Computed values

We ran r2SCAN meta-GGA on beta-strontium orthosilicate (P2₁/c, monoclinic) and found that its density is 4.54 g/cc, its formation energy with respect to competing phases is -59 meV/atom and its cohesive energy is 6.08 eV per atom. Experiment gives Sr2SiO4 (phase not stated) a density of 4.506 g/cm³.
We ran r2SCAN+rVV10 on Pb2CdO2ICl (Cm) and found that its hole effective mass at 12° from the a axis is 0.73 m_0, its effective hole mass along a direction tilted 12° from the normal to the a–b plane is 2.0 m_0 and its mh* along b is 2.5 m_0.